DFT-r2SCAN gives Ni₇Gd₃B₂ (P6₃/mmc) a unit cell volume (24 atoms) of 318.0 Å³ and a volume per atom of 13.25 Å³.